{"formula": "Sc₅Ni₄Al", "sg": "P4/mmm, tetragonal", "xc": "DFT (r2SCAN)", "colour CIELAB (L*)": 69, "colour CIELAB (a*)": 2, "colour CIELAB (b*)": 0.00, "colour CIELAB (C*)": 2}
{"formula": "Ca₂CePaP₄", "sg": "P2/m, monoclinic", "xc": "DFT (r2SCAN)", "formation energy [eV per atom]": -1.53}